Calculated properties

## NaRhSe2 (space group R-3m, rhombohedral)
PET-OMat-S (machine-learned potential) results
unit cell volume (hexagonal axes, 12 atoms): 251.1 Å³

## SrCdO2 (space group P3_121, trigonal)
r2SCAN+D4 results
unit cell volume: 213.1 Å³
number of atoms in the cell: 12

## Ca3Hg3As2P (space group P-62m)
PET-OMAD-S (machine-learned potential) results
unit cell volume (Z = 1): 204.7 Å³

## VFeIr2 (space group P4/mmm, tetragonal)
r2SCAN results
unit cell volume: 53.52 Å³
number of formula units Z: 1

## HfZrVN2 (space group Cm, monoclinic)
PBEsol results
unit cell volume: 249.8 Å³
number of atoms in the cell: 20
volume per atom: 12.49 Å³

## MoPt2 (space group Immm)
PBEsol results
unit cell volume: 89.18 Å³
number of atoms in the cell: 6

## GaAl2Se3 (space group C2/m)
rev-vdW-DF2 results
unit cell volume (24 atoms): 603.3 Å³
volume per atom: 25.14 Å³

## rock-salt InSb (space group Fm-3m)
PBEsol+D3(BJ) results
unit cell volume (Z = 4): 209.3 Å³

## KMnI3 (space group P6_3/mmc, hexagonal)
SevenNet-l3i5 (machine-learned potential) results
unit cell volume (10 atoms): 395.9 Å³
volume per atom: 39.59 Å³

## TiNbMoN3 (space group Imm2, orthorhombic)
PBE results
unit cell volume (Z = 2): 122.4 Å³

## ordered In0.625Ga0.125Al0.25Sb (space group Cm, monoclinic)
PET-OMat-S (machine-learned potential) results
remark: doubtful: it relaxed to a cell whose proportions differ from the given one's by over 8%
unit cell volume (32 atoms): 856.4 Å³

## HfW2TiO8 (space group Cmmm)
PET-MAD-S 1.6 (machine-learned potential) results
unit cell volume (24 atoms): 271.9 Å³
volume per atom: 11.33 Å³

## Na2Mn4CdP4 (space group Pmm2, orthorhombic)
r2SCAN results
unit cell volume: 222.1 Å³
number of atoms in the cell: 11

## chalcopyrite beryllium silicon nitride
PET-MAD-S 1.6 (machine-learned potential) results
unit cell volume: 132.7 Å³
number of formula units Z: 4

## TaMoTe2S2 (space group R-3m, rhombohedral)
optB86b-vdW results
unit cell volume (hexagonal axes): 791.3 Å³
number of atoms in the cell: 36

## ordered AlP0.75As0.25 (space group R3m, rhombohedral)
PBE results
unit cell volume (hexagonal axes): 516.0 Å³
number of atoms in the cell: 24

## CsCuO2 (space group I4_1/amd, tetragonal)
r2SCAN+U results
unit cell volume: 709.4 Å³
number of formula units Z: 8

## GePb4C5 (space group R3m, rhombohedral)
rev-vdW-DF2 results
unit cell volume (hexagonal axes, 30 atoms): 505.9 Å³

## dimanganese antimonide (Mn2Sb) (space group P4/nmm, tetragonal)
HSE06 results
remark: not the ground state; doubtful
unit cell volume (6 atoms): 124.9 Å³
volume per atom: 20.81 Å³

## WSi2 (space group P6222)
r2SCAN results
unit cell volume: 240.8 Å³
number of formula units Z: 6

## Zr5In3Al (space group P6_3/mcm, hexagonal)
r2SCAN results
unit cell volume (18 atoms): 392.2 Å³

## A15 Nb3Sb
PET-OMat-S (machine-learned potential) results
unit cell volume (Z = 2): 150.5 Å³

## Cs2SrCdCl6 (space group Fm-3m)
PBEsol+D3 results
unit cell volume: 1239 Å³
number of atoms in the cell: 40

## KCuH2 (space group C2/m, monoclinic)
AM05 results
unit cell volume: 255.3 Å³
number of atoms in the cell: 16
volume per atom: 15.96 Å³